| formula | symmetry | system | method | resistivity from phonons at 300 K (in the basal plane) [μΩ cm] | resistivity from phonons at 300 K (along c) [μΩ cm] | electron-phonon coupling constant λ | electrons' mean free path at 300 K [nm] |
|---|---|---|---|---|---|---|---|
| rock-salt LuS | Fm-3m | +0.75% biaxial strain in the (001) plane | PBEsol | 22.66 | 20.47 | 0.746 | 4.325 |